Computed values

Calculations on ordered GeS0.5Se1.5 (Cm) ((001) biaxial strain, ε = -2.4%) with GLLB-SC yield a calculated band gap of 2.10 eV.

With r2SCAN, we obtain for Sc2ZrPd (P4/mmm) (+1% biaxial strain in (001), no Poisson relaxation) an average DOS within approximately ±0.2 eV of the Fermi level of 1.076 states/eV per atom, a mean Fermi velocity ⟨vF⟩ of 3.061 10⁵ m/s, a ΔE vs. the undeformed cell of 2.589 meV per atom and a half-trace of the in-plane stress tensor (compression negative) of 2.060 GPa.

With r2SCAN, we obtain for ScNb2Pd9 (I4/mmm) a mean imaginary dielectric constant ε₂ due to interband transitions at wavelengths of 800 to 2500 nm of 27.

With r2SCAN, we obtain for SrFeOS (P2_1/m) a ratio of bulk to shear moduli (K/G) of 2.37, a longitudinal speed of sound of 5.13 km s⁻¹, a shear sound velocity of 2.67 km s⁻¹, a mean sound velocity vm of 2.98 km s⁻¹, a ΘD of 340 K and a κ_min of 0.85 W/(m K).

Calculations on Sr2Rh3PtSb4 (P-4m2) with r2SCAN yield a reflectivity at 450 nm of 35 %, a reflectivity at 550 nm of 46 %, a reflectivity at 633 nm of 49 % and a reflectivity at 650 nm of 51 %.

Calculations on Mg on La's site in La2Pd2O5 (P42/m) with HSE06 (remark: further charges may be stable) yield a (0/-) thermodynamic transition level above the valence band edge of 0.49 eV and a (0/-) thermodynamic transition level below the conduction band edge of 2.39 eV.

Calculations on Hf3NiPt2Zn3 (P-62m) with r2SCAN yield a number of 5d electrons per hafnium atom in filled states of 3.2, an occupied Hf 5d band center relative to the Fermi level of -2.78 eV, a number of 3d electrons per nickel atom in filled states of 9.0, an occupied Ni 3d band center relative to the Fermi level of -1.89 eV, a number of 5d electrons per platinum atom in filled states of 8.9 and an occupied Pt 5d band center relative to the Fermi level of -4.31 eV.

With r2SCAN, we obtain for a FeRh4Ge2(01-12) slab (R-3m) (terminated by half a layer of Fe, with 2 Rh beneath) an isotropic part of the surface stress tensor (positive for tension) of 1.3 N/m.

With r²SCAN with HSE06 band edges, we obtain for a zirconium interstitial in Zr3SiO8 (I-42m) (remark: further charges may be stable) a (+/0) thermodynamic transition level above the valence band edge of 4.83 eV and a (+/0) thermodynamic transition level below the conduction band edge of 0.82 eV.

Calculations on ScCrSi (Pnma) with r2SCAN yield a mean combined spin moment of each Cr atom and the polarization it induces of 3.46 μ_B.

With HSEsol, we obtain for a CrFe3Sb4(10-10) slab (P-3m1) (3.4 Å thin film) a workfunction of 4.54 eV.

Calculations on La2Rh4AgSb3 (P-4m2) with r2SCAN yield a number of 5d electrons per lanthanum atom in filled states of 2.1, an occupied La 5d band center relative to the Fermi level of -2.50 eV, a number of 4f electrons per lanthanum atom in filled states of 0.2, an occupied La 4f band center relative to the Fermi level of -1.76 eV, a number of 4d electrons per rhodium atom in filled states of 8.5 and an occupied Rh 4d band center relative to the Fermi level of -2.50 eV.

With r²SCAN with HSE06 band edges, we obtain for a selenium atom occupying an antimony lattice site in half-Heusler NbRuSb (remark: further charges may be stable) a (+/0) thermodynamic transition level above the valence band edge of 1.01 eV and a (+/0) thermodynamic transition level below the conduction band edge of 0.00 eV.

With r2SCAN, we obtain for Sc3BBi (Pm-3m) a density of states at the Fermi energy including spin-orbit interaction of 0.56 per eV per atom.

With HSE06, we obtain for MoGeAs (C2/m) a volumetric mass density of 8.13 g/cm³ and a decomposition energy ΔEd (compound minus competing phases) of 72 meV per atom.

Calculations on RbSm(CO3)2 (C2/c) with r2SCAN yield a bulk modulus B0 of 60 GPa.

With PBEsol, we obtain for tetragonal lead tungsten oxide (relaxed from I41/a) a lowest optical phonon frequency at Γ (imaginary shown as negative) of 53.02 cm^-1, an average high-frequency dielectric constant of 5.050, a static refractive index n(0) averaged over directions of 2.247 and a signed birefringence (nε − nω) of -0.071. Experiment gives it an electronic permittivity of 4.3 (single crystal, in the basal plane, 293 K, infrared reflectivity oscillator fit), a refractive index of 2.2 (single crystal, at 510 nm) and a size of the birefringence of 0.08 (stolzite, at 589 nm).

Calculations on cadmium tin diphosphide chalcopyrite with r²SCAN+rVV10 and r²SCAN yield an elastic constant C11 of 94.5 GPa, an elastic constant C12 of 53.9 GPa, an elastic constant C13 of 55.1 GPa, an elastic constant C33 of 92.2 GPa, an elastic constant C44 of 42.8 GPa and an elastic constant C66 of 41.7 GPa.

With r2SCAN, we obtain for zirconium thallium carbide (P6_3/mmc) a bulk modulus B0 of 126 GPa.

Calculations on HfGeTe4 (Cmc21) (at 600 K) with r²SCAN+rVV10 yield a median free path of the heat carriers of 21 nm, a median heat-carrier speed of 1.6 km s⁻¹ and a median phonon scattering time for heat-carrying modes of 13 ps.

With r²SCAN+U shifted to the HSE06 gap, we obtain for vanadium(IV) oxyfluoride (C2) a direct absorption edge (α = 1 μm⁻¹) of 3.60 eV, a calculated absorption threshold measured from the band-gap energy of 0.65 eV, a direct absorption edge (α = 10 μm⁻¹) of 3.77 eV, an α_direct at λ = 589 nm of 0.00 per μm and a theoretical maximum power conversion efficiency of a 0.5 μm thick solar cell from direct absorption of 2.0 %.

With LDA, we obtain for CaAs2 (Pnma) a calculated band gap of 0.00 eV.

With r2SCAN, we obtain for K2NaGa3F12 (R-3m) a ΔEf of -2.99 eV atom⁻¹.

Calculations on amorphous Al65Si35 oxide with r²SCAN+rVV10 (remark: a learned potential made the glass; this method failed its lab check; its conductivities tend to be low) yield a vibrational thermal conductivity at 600 K in the Allen–Feldman model of 1.46 W/(m K).